Simulation summary

DFT (PBEsol) run on monoclinic FeCo2Ge4 (No. 12) finished: energy of formation = -0.18 eV per atom